| crystal | space group | case | theory | result |
|---|---|---|---|---|
| KMgAsTe3 | P21/m | - | r2SCAN+rVV10 | mean K Bader volume 23.0 Å^3; mean Mg Bader volume 7.2 Å^3; mean As Bader volume 21.4 Å^3; mean Te Bader volume 47.8 Å^3 |
| Fe3Co4Pt | P4/mmm | - | DFT-r2SCAN | total DOS at the Fermi energy calculated with SOC 0.54 per eV per atom; E_coh with spin-orbit coupling 4.85 eV atom⁻¹ |
| CsInBr2 | R-3m | +0.75% biaxial strain in the (0001) plane | DFT-r2SCAN | lowest optical-branch frequency at the BZ center (negative for an imaginary mode) 21.66 cm^-1; average ε_∞ 3.422; directionally averaged long-wavelength refractive index 1.850; double refraction (n_e − n_o) -0.096 |
| C20H36Cl2CuN12O8 | P-1 | - | r2SCAN+rVV10 | saturation magnetization 0.017 T |
| CoVO4 | Cmcm | (110) surface, 13.5 Å film | MS-PBEl | total magnetic moment per atom 0.11 μB per atom |
| FeAl2 | Cmcm | - | DFT-r2SCAN | reflectivity for light of wavelength 450 nm 50 %; reflectivity for light of wavelength 550 nm 49 %; reflectivity for light of wavelength 633 nm 49 %; reflectivity for light of wavelength 650 nm 49 % |
| CaTiPb2O6 | F-43m | - | WC | calculated minimum direct band gap 2.106 eV |
| Ag2F5 | P-1 | - | DFT-r2SCAN | rigidity modulus 14.4 GPa; Young's modulus (Y) 36.6 GPa; negative ratio of transverse to axial strain 0.27; density ρ 5.29 g/cm3; modulus of hydrostatic compression 23.9 GPa; A^U 3.0 |